The (010) surface plane of BiCdNa$_{3}$O (Cmcm) was studied in r²SCAN+rVV10, where its surface energy equals 0.5 J/m2.
Within MACE-MPA-0 (machine-learned potential), Cu$_{2}$Rb$_{2}$TeSe (Amm2) is found to have a lowest optical phonon at the zone centre (negative if imaginary) of 19.08 cm⁻¹.
Holes in NaSi$_{3}$BO$_{8}$ (P-1) was studied in HSE06 + SOC (remark: The holes are so heavy that they may hop rather than move in bands, which the calculation assumes), where its Seebeck coefficient at 600 K (doping 1e+18 per cm³) equals 800 μV/K, its Seebeck coefficient at 600 K (doping 1e+19 per cm³) equals 602 μV/K, its Seebeck coefficient at 600 K (doping 1e+20 per cm³) equals 404 μV/K and its Seebeck coefficient at 600 K (doping 1e+21 per cm³) equals 207 μV/K.
Ni$_{4}$MnNb (C2/m) was studied in DFT (r2SCAN), where its net magnetic moment equals 0.0 μB/atom.
Within r²SCAN + SOC, Cr$_{2}$O$_{5}$ (Cmcm) is found to have an orbital moments (spins along a, Cr) of -0.010 μB and an orbital moments (spins along c, Cr) of -0.009 μB.
RuB4 (Pmmn) was studied in DFT (r2SCAN), where its volume equals 8 Å³/atom.
SrAl2S4 (I422) (+0.8% biaxial strain in the (110) plane) was studied in QSGW, where its calculated smallest direct gap equals 6.036 eV.
Within DFT (PBEsol), ScLuN$_{2}$ (R3m) is found to have a formation energy of -2.0 eV/atom.
Within r²SCAN+U shifted to the HSE06 gap, FeBiO$_{4}$ (Cmmm) is found to have a refractive index at 589 nm (along a) of 3.23, a refractive index at 589 nm (along b) of 2.87 and a refractive index at 589 nm (along c) of 2.75.
Within r²SCAN shifted to the HSE06 gap, Li2Tl(CO3)(PO4) (P21/m, monoclinic) is found to have an onset of direct absorption at 1 per μm of 4.02 eV, a calculated onset above band gap of 0.70 eV, an onset of direct absorption at 10 per μm of 5.18 eV, a direct absorption at 589 nm of 0.00 per μm and an efficiency of an ideal solar cell 0.5 μm thick by direct absorption of 0.3 %.
Sn$_{3}$Pt$_{4}$ScLa$_{2}$ (P-4m2) was studied in DFT (r2SCAN), where its colour CIELAB (L*) equals 72, its colour CIELAB (a*) equals 2, its colour CIELAB (b*) equals 6 and its colour CIELAB (C*) equals 7.
Within HSE06 + SOC, electrons in MoO$_{3}$ (Cmcm) is found to have a Seebeck coefficient at 600 K (doping 1e+18 per cm³) of -675 μV/K, a Seebeck coefficient at 600 K (doping 1e+19 per cm³) of -477 μV/K, a Seebeck coefficient at 600 K (doping 1e+20 per cm³) of -281 μV/K and a Seebeck coefficient at 600 K (doping 1e+21 per cm³) of -98 μV/K.
Within DFT (r2SCAN), RuNi$_{2}$Sc$_{5}$ (I4/mcm) is found to have an electrons per atom (filled shells, Sc 3d) of 1.8, a band centre from the Fermi level (filled shells, Sc 3d) of -1.79 eV, an electrons per atom (filled shells, Ni 3d) of 8.9, a band centre from the Fermi level (filled shells, Ni 3d) of -2.22 eV, an electrons per atom (filled shells, Ru 4d) of 7.7 and a band centre from the Fermi level (filled shells, Ru 4d) of -2.14 eV.
Ru$_{2}$Ba$_{5}$O$_{9}$Cl$_{2}$ (P6$_{3}$/mmc) (at T = 300 K) was studied in DFT (r2SCAN), where its lattice thermal conductivity equals 1.1 W/(m K), its isotopically pure lattice thermal conductivity equals 1.1 W/(m K), its lattice thermal conductivity in 100 nm grains equals 0.98 W/(m K), its lattice thermal diffusivity equals 0.64 mm²/s, its isochoric heat capacity equals 1.72 MJ/(m³ K) and its heat capacity weighted anharmonic linewidth percent of frequency equals 3.7.
Ru$_{3}$Ti$_{5}$ (P4/mmm) was studied in DFT (PBEsol), where its lowest optical phonon at the zone centre (negative if imaginary) equals 86.00 cm⁻¹.
AgAlSeSO8 (C2/m) (C2/m order with 100% unlike pairs) was studied in hybrid DFT (HSE06), where its calculated band gap equals 4.4 eV.
C$_{8}$H$_{6}$N$_{6}$NiZn (C2/c) was studied in r²SCAN+rVV10, where its mean Bader charge (Zn) equals 1.39 e, its mean Bader charge (Ni) equals 0.83 e, its mean Bader charge (C) equals 0.71 e, its mean Bader charge (N) equals -1.43 e and its mean Bader charge (H) equals 0.11 e.
RbH (P63/mmc) was studied in HSE06+BSE, where its binding energy of the lowest direct exciton equals 0.795 eV, its energy of the lowest bright exciton equals 2.978 eV and its refractive index at 589 nm with excitons equals 2.036.
Pd$_{7}$CaSb$_{2}$ (I4/mmm) was studied in DFT (r2SCAN), where its resistivity times mean free path along worst axis equals 19.4 ×10⁻¹⁶ Ω m².
InCu$_{3}$BaS$_{4}$ (Ama2) was studied in r²SCAN + SOC (remark: The undoped crystal's own electrons and holes change the coefficient by 10 μV/K or more up to 10¹⁸ per cm³ at 900 K, and the second set's often at heavier doping and lower temperature too. Those values hang on the gap, and on giving electrons and holes the same relaxation time. r2SCAN usually makes a gap too narrow. HSE06 gives these bands a gap of 2.03 eV), where its undoped Seebeck coefficient (600 K) equals -607 μV/K and its undoped Seebeck coefficient (900 K) equals -433 μV/K.
Within DFT (r2SCAN), sphalerite (ZnS) is found to have a formation energy of -1.0 eV/atom. Experiment gives it a formation enthalpy of -205.98 kJ/mol, or -1.0674 eV/atom (sphalerite, 298.15 K).
CuTl$_{2}$LiTe$_{2}$ (Ibam) was studied in r²SCAN+rVV10 shifted to the HSE06 gap, where its calculated onset above band gap equals 0.77 eV, its onset of direct absorption at 10 per μm equals 1.84 eV, its direct absorption at 589 nm equals 20 per μm and its efficiency of an ideal solar cell 0.5 μm thick by direct absorption equals 15.8 %.
ordered Sb$_{2}$Se$_{1.5}$S$_{1.5}$ (P2$_{1}$/m) was studied in r²SCAN and r²SCAN+rVV10, where its static dielectric constant equals 62.
AgNa4Cl5 (Immm) (on the lattice of KNa4Cl5) was studied in r²SCANh, where its calculated band gap equals 4.1 eV.